DFT results

r²SCAN run on BaPt5 (P6/mmm) finished: real dielectric function ε1(633 nm) = -5.9, imaginary part of the dielectric function at 633 nm = 23
HSE06 + spin-orbit coupling run on ZrNiSi (Pnma) finished: intrinsic Seebeck coefficient at 300 K = -25 μV/K, intrinsic Seebeck coefficient at 600 K = -35 μV/K, intrinsic Seebeck coefficient at 900 K = -40 μV/K
rigid-ion Morse (force field) run on titanium orthosilicate (F-43m) finished: G_VRH = 34.39 GPa, isotropic Young's modulus in the Voigt–Reuss–Hill (VRH) scheme = 93.32 GPa, c11 = 132.7 GPa, c12 = 96.51 GPa, c44 = 52.79 GPa, Poisson's ratio from the Hill-averaged bulk and shear moduli = 0.357
r²SCAN run on PbTaF7 (P21/m) finished: stiffness coefficient c46 = -3.9 GPa
r²SCAN run on HfTi5N5 (C2/m) finished: DOS at EF = 0.50 per eV per atom
r²SCAN+rVV10 run on NiPtTe4 (P2/m) finished: Ni-site Vzz = -1.00 ×10²¹ V/m², nickel electric field gradient (EFG) asymmetry parameter = 0.54, magnitude of e²qQ/h at the Ni site = 3.92 MHz, highest-frequency Ni NQR line = 2.05 MHz
GGA-PBEsol run on TaRu3B (Pm-3m), neutral Ta_i center, periodic cell with 40 atoms finished: mean density of states in a window of roughly ±0.4 eV centred on EF = 0.390 states/eV per atom
r²SCAN run on La3Pa2UN6 (C2/m) finished: density of states at the Fermi level with spin-orbit coupling = 0.55 per eV per atom
r²SCAN run on BaSi6 on GaN(10-10) finished: areal energy density of the interface = 0.19 J m⁻²
r²SCAN run on BaAu2SiSe2Te2 (C2) (remark: without LO-TO splitting) finished: highest-frequency Γ mode without LO–TO splitting = 394 cm^-1
r²SCAN run on Hf4Ni3Au (Pm) finished: volume per atom = 17.0 Å3/atom
r²SCAN run on Hf3Pt12Ga (P4/mmm) finished: unscreened plasma frequency = 2.45 eV, RMS Fermi velocity = 3.56 ×10⁵ m/s, ρλ = 32.3 ×10⁻¹⁶ Ω m², lowest plasma frequency ωp = 2.14 eV, largest intraband plasma frequency = 2.60 eV, product of bulk resistivity and mean free path (ρ0λ) along the optimal axis = 29.4 ×10⁻¹⁶ Ω m²